First-principles data

trigonal YMgRh2Ge2 (P-3m1) by HSE06 -> wavenumber of the lowest-lying optical phonon at the Brillouin zone centre (negative if imaginary) 119.5 cm-1
tetragonal TaAsSe (P4/nmm), on the lattice of UAsSe by r2SCAN -> calculated energy band gap 0.0 eV
Mg2Rh9Ir (P4/mmm) by r2SCAN -> free-carrier plasma frequency 4.70 eV, rms Fermi velocity ⟨v_F²⟩^(1/2) 3.45 ×10⁵ m/s, product of electrical resistivity ρ and carrier mean free path λ 8.39 ×10⁻¹⁶ Ω m², minimum plasma energy ħω_p 3.53 eV, ω_p,max 5.18 eV, resistivity × MFP along the best axis 6.98 ×10⁻¹⁶ Ω m²
trigonal WAlC2 (P3m1) by PBEsol (remark: without LO-TO splitting) -> highest Γ-point phonon frequency 787 cm-1
Pd(111)/LaInO3(001) interface by r2SCAN+rVV10 with HSE06 band edges -> φ_Bn 1.98 eV
monoclinic Ag2CuInF6 (P21/c) by r2SCAN -> mean atoms-in-molecules (AIM) charge on Ag 0.76 e, mean atoms-in-molecules (AIM) charge on Cu 1.00 e, mean atoms-in-molecules (AIM) charge on In 2.11 e, mean atoms-in-molecules (AIM) charge on F -0.77 e
BaNb0.5Ti0.5O3 (Pm-3m), substitutionally disordered alloy by r2SCAN -> energy of mixing -17.3 meV per atom, enthalpic interaction parameter -0.346 eV per shared site, net spin moment m_s 0.00 μB per atom, crystallographic density D_x 6.39 g/cm³, departure of the cell volume from Vegard's law (positive if larger) 0.2 %
Au2AgIn2Sn (P-4m2), -2.25% biaxial strain in the (001) plane, other dimensions held by HSE12s -> wavenumber of the lowest-lying optical phonon at the Brillouin zone centre (negative if imaginary) 41.99 cm-1
cubic CrIn (Fd-3m) by r2SCAN -> formation energy per atom 0.2 eV per atom
triclinic C18H12N4 (P-1), at 1.5 GPa by HISS (remark: doubtful) -> m_h* (harmonic average over directions) 0.633 m₀
trigonal CaMgCo2Ge2 (P-3m1) by r2SCAN + SOC -> local orbital moment on Co for spin quantisation along the a axis 0.068 μ_B
a-Pb16.6Ge9.9Bi8.3Nb4.7O60.6 by r2SCAN+rVV10 (remark: a learned potential made the glass) -> dens. 7.080 g/cm³, elastic modulus (E) 39.031 GPa, average cation coordination 4.842, average distance between bonded atoms 2.205 Å, formation energy -1.707 eV per atom